* Al₃Ga₂Sc (P4/mmm, no. 123): r²SCAN volume of the unit cell (Z = 2) 200.3 Å³, volume per atom 16.69 Å³